Calculated properties

rVV10 run on Nb3TiS4Se4 [P3m1], at 4.5 GPa finished: electronic DOS in a window of about ±0.4 eV centered on the Fermi energy = 0.597 states/eV per atom, spin polarisation in the vicinity of the Fermi level = -2.69 %, largest on-site spin moment = 0.263 Bohr magnetons
rev-vdW-DF2 run on La6Ge3I5 [P-1], Te_I (site 2 of 3), 1 in 10 finished: electronic DOS in a window of about ±0.4 eV centered on the Fermi energy = 0.263 states/eV per atom
LDA run on Ni2FeMn [P4/mmm], H_i (q = 0), 32-atom cell finished: electronic DOS in a window of about ±0.4 eV centered on the Fermi energy = 1.144 states/eV per atom, net spin magnetisation per cell = 0.001 Bohr magnetons, largest on-site spin moment = 2.801 Bohr magnetons
LDA run on Sn4S3Se2Te3 [P3m1], neutral Se vacancy (site 2 of 2), 36-atom cell finished: electronic DOS in a window of about ±0.4 eV centered on the Fermi energy = 0.294 states/eV per atom
PBEsol run on Cd5SnSe5Te [P3m1], on the lattice of SnGe5Se5Te finished: electronic DOS in a window of about ±0.4 eV centered on the Fermi energy = 0.156 states/eV per atom
r2SCAN run on AlPt3Fe2 [Cmmm], Al_Fe (q = 0) (site 1 of 3), 36-atom cell finished: electronic DOS in a window of about ±0.4 eV centered on the Fermi energy = 0.442 states/eV per atom, spin polarisation in the vicinity of the Fermi level = -46.42 %, net spin magnetisation per cell = 37.62 Bohr magnetons, largest on-site spin moment = 3.212 Bohr magnetons
r2SCAN run on MgNaRb2F6 [I4/mmm], Cs_Rb, 1 in 6 finished: electronic DOS in a window of about ±0.4 eV centered on the Fermi energy = 1.425 states/eV per atom
PBEsol run on Pt8Co3 [C2/m] finished: electronic DOS in a window of about ±0.4 eV centered on the Fermi energy = 1.149 states/eV per atom, spin polarisation in the vicinity of the Fermi level = -37.62 %, largest on-site spin moment = 2.055 Bohr magnetons
PBEsol run on Ca6AuZn5 [C2/m], Al substituting for Zn (next to 8 Ca), 1 in 15 finished: electronic DOS in a window of about ±0.4 eV centered on the Fermi energy = 0.634 states/eV per atom
HSE06 run on CuMn7O8 [P4/mmm], on the lattice of Mg7CuO8 finished: electronic DOS in a window of about ±0.4 eV centered on the Fermi energy = 0.128 states/eV per atom, spin polarisation in the vicinity of the Fermi level = 75.33 %, largest on-site spin moment = 4.311 Bohr magnetons
PBEsol run on In2CaSrBaSb4 [Cm], 1 + 1 superlattice finished: electronic DOS in a window of about ±0.4 eV centered on the Fermi energy = 0.265 states/eV per atom
r2SCAN run on TaPd5 [P2/m] finished: electronic DOS in a window of about ±0.4 eV centered on the Fermi energy = 0.488 states/eV per atom
r2SCAN run on A15 triniobium aluminide [Pm-3n], Cr_Al, 1 in 16 finished: electronic DOS in a window of about ±0.4 eV centered on the Fermi energy = 1.152 states/eV per atom
PBEsol run on PdIrLaAs2 [P4/nmm], Pb_As (5-fold site), 1 in 16 (remark: doubtful: the differences between the cells may be largely numerical noise or rounding) finished: electronic DOS in a window of about ±0.4 eV centered on the Fermi energy = 0.449 states/eV per atom
AM05 run on CuCoO4 [I41md] finished: electronic DOS in a window of about ±0.4 eV centered on the Fermi energy = 0.725 states/eV per atom, spin polarisation in the vicinity of the Fermi level = -20.15 %, largest on-site spin moment = 0.898 Bohr magnetons
r2SCAN run on Al2CrTi3C2 [P3m1], Sc_Ti (site 3 of 3), 1 in 12 finished: electronic DOS in a window of about ±0.4 eV centered on the Fermi energy = 0.474 states/eV per atom